DFT results

| Compound | Space group | Theory | Result |
|---|---|---|---|
| tetragonal NbFe4Si2 | P42/mnm | r²SCAN | principal EFG component Vzz at the Si site 2.00 ×10²¹ V/m²; Si quadrupolar asymmetry parameter ηQ 0.86 |
| triclinic C26H31NO3 | P1 | r2SCAN+rVV10 | principal EFG component Vzz at the N site -8.53 ×10²¹ V/m²; N quadrupolar asymmetry parameter ηQ 0.13; absolute value of eQV_zz/h at the nitrogen nucleus 4.21 MHz; highest pure quadrupole resonance frequency of nitrogen 3.30 MHz |
| SrPtAu2In | Imm2 | r²SCAN | principal EFG component Vzz at the Sr site 5.84 ×10²¹ V/m²; Sr quadrupolar asymmetry parameter ηQ 0.03; absolute value of eQV_zz/h at the strontium nucleus 43.1 MHz; highest pure quadrupole resonance frequency of strontium 7.18 MHz; principal EFG component Vzz at the In site 4.25 ×10²¹ V/m²; In quadrupolar asymmetry parameter ηQ 0.14 |
| MgPdAl | Pbcm | r²SCAN | principal EFG component Vzz at the Mg site -1.06 ×10²¹ V/m²; Mg quadrupolar asymmetry parameter ηQ 0.68; absolute value of eQV_zz/h at the magnesium nucleus 5.09 MHz; highest pure quadrupole resonance frequency of magnesium 1.42 MHz; principal EFG component Vzz at the Pd site 3.53 ×10²¹ V/m²; Pd quadrupolar asymmetry parameter ηQ 0.35 |
| monoclinic Y4CAs | C2/c | r2SCAN+rVV10 | principal EFG component Vzz at the C site -0.28 ×10²¹ V/m²; C quadrupolar asymmetry parameter ηQ 0.50; principal EFG component Vzz at the As site -4.99 ×10²¹ V/m²; As quadrupolar asymmetry parameter ηQ 0.37; absolute value of eQV_zz/h at the arsenic nucleus 37.5 MHz; highest pure quadrupole resonance frequency of arsenic 19.2 MHz |
| triclinic NiSc6Br10 | P-1 | r2SCAN+rVV10 | principal EFG component Vzz at the Ni site -1.09 ×10²¹ V/m²; Ni quadrupolar asymmetry parameter ηQ 0.64; absolute value of eQV_zz/h at the nickel nucleus 4.26 MHz; highest pure quadrupole resonance frequency of nickel 2.27 MHz |
| monoclinic Ca6As2PS | P21/c | r2SCAN+rVV10 | principal EFG component Vzz at the S site -2.28 ×10²¹ V/m²; S quadrupolar asymmetry parameter ηQ 0.74; absolute value of eQV_zz/h at the sulfur nucleus 3.83 MHz; highest pure quadrupole resonance frequency of sulfur 2.08 MHz |
| ScV2Pd9 | P4/mmm | r²SCAN | principal EFG component Vzz at the Sc site 0.31 ×10²¹ V/m²; Sc quadrupolar asymmetry parameter ηQ 0.00; absolute value of eQV_zz/h at the scandium nucleus 1.67 MHz; highest pure quadrupole resonance frequency of scandium 0.359 MHz; principal EFG component Vzz at the V site -1.86 ×10²¹ V/m²; V quadrupolar asymmetry parameter ηQ 0.00 |
| orthorhombic Zn2SiO5 | Imm2 | r²SCAN | principal EFG component Vzz at the Zn site -2.46 ×10²¹ V/m²; Zn quadrupolar asymmetry parameter ηQ 0.67; absolute value of eQV_zz/h at the zinc nucleus 7.27 MHz; highest pure quadrupole resonance frequency of zinc 2.03 MHz; principal EFG component Vzz at the Si site 1.41 ×10²¹ V/m²; Si quadrupolar asymmetry parameter ηQ 0.17 |
| monoclinic Ti2VMo6 | C2/m | r²SCAN | principal EFG component Vzz at the Ti site 0.93 ×10²¹ V/m²; Ti quadrupolar asymmetry parameter ηQ 0.83; absolute value of eQV_zz/h at the titanium nucleus 5.57 MHz; highest pure quadrupole resonance frequency of titanium 1.11 MHz; principal EFG component Vzz at the V site 1.05 ×10²¹ V/m²; V quadrupolar asymmetry parameter ηQ 0.75 |
| monoclinic LaMg11Pt | C2/m | r²SCAN | principal EFG component Vzz at the La site 4.03 ×10²¹ V/m²; La quadrupolar asymmetry parameter ηQ 0.60; absolute value of eQV_zz/h at the lanthanum nucleus 20.1 MHz; highest pure quadrupole resonance frequency of lanthanum 4.13 MHz |
| trigonal Na2Tl7 | P-31m | r²SCAN | principal EFG component Vzz at the Na site -0.19 ×10²¹ V/m²; Na quadrupolar asymmetry parameter ηQ 0.00; absolute value of eQV_zz/h at the sodium nucleus 0.471 MHz; highest pure quadrupole resonance frequency of sodium 0.235 MHz |
| CaPtZn2Si | Imm2 | r²SCAN | principal EFG component Vzz at the Ca site -0.13 ×10²¹ V/m²; Ca quadrupolar asymmetry parameter ηQ 0.55; absolute value of eQV_zz/h at the calcium nucleus 0.126 MHz; highest pure quadrupole resonance frequency of calcium 0.026 MHz; principal EFG component Vzz at the Si site -1.08 ×10²¹ V/m²; Si quadrupolar asymmetry parameter ηQ 0.42 |
| tetragonal Hf2Pd2GaSb | I-42d | r²SCAN | principal EFG component Vzz at the Hf site 6.95 ×10²¹ V/m²; Hf quadrupolar asymmetry parameter ηQ 0.93; absolute value of eQV_zz/h at the hafnium nucleus 566 MHz; highest pure quadrupole resonance frequency of hafnium 110 MHz; principal EFG component Vzz at the Ga site -1.22 ×10²¹ V/m²; Ga quadrupolar asymmetry parameter ηQ 0.00 |
| KLiIrBr6 | P-31c | r2SCAN+rVV10 | principal EFG component Vzz at the K site -1.04 ×10²¹ V/m²; K quadrupolar asymmetry parameter ηQ 0.34; absolute value of eQV_zz/h at the potassium nucleus 1.52 MHz; highest pure quadrupole resonance frequency of potassium 0.773 MHz; principal EFG component Vzz at the Li site 0.02 ×10²¹ V/m²; principal EFG component Vzz at the Br site 45.3 ×10²¹ V/m² |
| tetragonal ScPd4Ag3 | I4/mmm | r²SCAN | principal EFG component Vzz at the Sc site -0.34 ×10²¹ V/m²; Sc quadrupolar asymmetry parameter ηQ 0.00; absolute value of eQV_zz/h at the scandium nucleus 1.81 MHz; highest pure quadrupole resonance frequency of scandium 0.388 MHz; principal EFG component Vzz at the Pd site -6.29 ×10²¹ V/m²; Pd quadrupolar asymmetry parameter ηQ 0.43 |
| NiRh2Pt5 | Fmmm | r²SCAN | principal EFG component Vzz at the Ni site 3.14 ×10²¹ V/m²; Ni quadrupolar asymmetry parameter ηQ 0.86; absolute value of eQV_zz/h at the nickel nucleus 12.3 MHz; highest pure quadrupole resonance frequency of nickel 6.87 MHz; principal EFG component Vzz at the Rh site 0.70 ×10²¹ V/m² |
| triclinic CsKNbSeS2 | P-1 | r2SCAN+rVV10 | principal EFG component Vzz at the Cs site 2.92 ×10²¹ V/m²; Cs quadrupolar asymmetry parameter ηQ 0.19; absolute value of eQV_zz/h at the cesium nucleus 0.242 MHz; highest pure quadrupole resonance frequency of cesium 0.052 MHz; principal EFG component Vzz at the K site -0.89 ×10²¹ V/m²; K quadrupolar asymmetry parameter ηQ 0.56 |
| triclinic Ba3Sr(C2O4)4 | P1 | r²SCAN | principal EFG component Vzz at the Sr site 1.92 ×10²¹ V/m²; Sr quadrupolar asymmetry parameter ηQ 0.25; absolute value of eQV_zz/h at the strontium nucleus 14.2 MHz; highest pure quadrupole resonance frequency of strontium 2.35 MHz |
| tetragonal La2CrPt3As4 | P-4m2 | r²SCAN | principal EFG component Vzz at the La site 1.23 ×10²¹ V/m²; La quadrupolar asymmetry parameter ηQ 0.03; absolute value of eQV_zz/h at the lanthanum nucleus 6.13 MHz; highest pure quadrupole resonance frequency of lanthanum 1.31 MHz; principal EFG component Vzz at the Cr site 0.52 ×10²¹ V/m²; Cr quadrupolar asymmetry parameter ηQ 0.00 |
| AgCrPuO6 | P-31c | r2SCAN+U | principal EFG component Vzz at the O site -4.92 ×10²¹ V/m²; O quadrupolar asymmetry parameter ηQ 0.34; absolute value of eQV_zz/h at the oxygen nucleus 3.05 MHz; highest pure quadrupole resonance frequency of oxygen 0.894 MHz |
| Tb3ONSe2 | C2/m | r²SCAN | principal EFG component Vzz at the O site -1.66 ×10²¹ V/m²; O quadrupolar asymmetry parameter ηQ 0.78; absolute value of eQV_zz/h at the oxygen nucleus 1.03 MHz; highest pure quadrupole resonance frequency of oxygen 0.282 MHz; principal EFG component Vzz at the N site -1.74 ×10²¹ V/m²; N quadrupolar asymmetry parameter ηQ 0.17 |
| uvarovite (Ca3Cr2Si3O12) | - | r2SCAN+U | principal EFG component Vzz at the Ca site -3.46 ×10²¹ V/m²; Ca quadrupolar asymmetry parameter ηQ 0.24; absolute value of eQV_zz/h at the calcium nucleus 3.41 MHz; highest pure quadrupole resonance frequency of calcium 0.727 MHz; principal EFG component Vzz at the Cr site 0.95 ×10²¹ V/m²; Cr quadrupolar asymmetry parameter ηQ 0.00 |
| SrRh6Sn3Si | P-6m2 | r²SCAN | principal EFG component Vzz at the Sr site -1.81 ×10²¹ V/m²; Sr quadrupolar asymmetry parameter ηQ 0.00; absolute value of eQV_zz/h at the strontium nucleus 13.4 MHz; highest pure quadrupole resonance frequency of strontium 2.23 MHz; principal EFG component Vzz at the Sn site 12.3 ×10²¹ V/m²; Sn quadrupolar asymmetry parameter ηQ 0.53 |
| hexagonal YHf2Zn6 | P6/mmm | r²SCAN | principal EFG component Vzz at the Zn site 5.93 ×10²¹ V/m²; Zn quadrupolar asymmetry parameter ηQ 0.07; absolute value of eQV_zz/h at the zinc nucleus 17.5 MHz; highest pure quadrupole resonance frequency of zinc 5.24 MHz |
| monoclinic Hf2TiPd4As4 | Pm | r²SCAN | principal EFG component Vzz at the Ti site -1.29 ×10²¹ V/m²; Ti quadrupolar asymmetry parameter ηQ 0.48; absolute value of eQV_zz/h at the titanium nucleus 7.71 MHz; highest pure quadrupole resonance frequency of titanium 1.61 MHz |
| monoclinic ordered Cs0.25K0.75I | P2/c | r2SCAN+rVV10 | principal EFG component Vzz at the Cs site 1.32 ×10²¹ V/m²; Cs quadrupolar asymmetry parameter ηQ 0.41; absolute value of eQV_zz/h at the cesium nucleus 0.109 MHz; highest pure quadrupole resonance frequency of cesium 0.023 MHz |
| Ca4Al2Sn5 | P2/m | r²SCAN | principal EFG component Vzz at the Al site -2.06 ×10²¹ V/m²; Al quadrupolar asymmetry parameter ηQ 0.70; absolute value of eQV_zz/h at the aluminum nucleus 7.30 MHz; highest pure quadrupole resonance frequency of aluminum 2.03 MHz |
| La2Ni2GeSi | P4mm | r²SCAN | principal EFG component Vzz at the Ni site 0.92 ×10²¹ V/m²; Ni quadrupolar asymmetry parameter ηQ 0.49; absolute value of eQV_zz/h at the nickel nucleus 3.61 MHz; highest pure quadrupole resonance frequency of nickel 1.88 MHz; principal EFG component Vzz at the Ge site 1.98 ×10²¹ V/m²; Ge quadrupolar asymmetry parameter ηQ 0.00 |
| tetragonal Hf2Al3Ge3 | P-4m2 | r²SCAN | principal EFG component Vzz at the Hf site -5.20 ×10²¹ V/m²; Hf quadrupolar asymmetry parameter ηQ 0.16; absolute value of eQV_zz/h at the hafnium nucleus 423 MHz; highest pure quadrupole resonance frequency of hafnium 90.5 MHz |
| GdSbTe3 | R3m | r2SCAN+rVV10 | principal EFG component Vzz at the Gd site -0.04 ×10²¹ V/m²; Gd quadrupolar asymmetry parameter ηQ 0.39; absolute value of eQV_zz/h at the gadolinium nucleus 1.24 MHz; highest pure quadrupole resonance frequency of gadolinium 0.635 MHz; principal EFG component Vzz at the Sb site -1.28 ×10²¹ V/m²; Sb quadrupolar asymmetry parameter ηQ 0.02 |
| Ba2NiPt6P | R-3m | r²SCAN | principal EFG component Vzz at the Ba site -6.87 ×10²¹ V/m²; Ba quadrupolar asymmetry parameter ηQ 0.00; absolute value of eQV_zz/h at the barium nucleus 39.2 MHz; highest pure quadrupole resonance frequency of barium 19.6 MHz; principal EFG component Vzz at the Ni site -0.32 ×10²¹ V/m²; Ni quadrupolar asymmetry parameter ηQ 0.00 |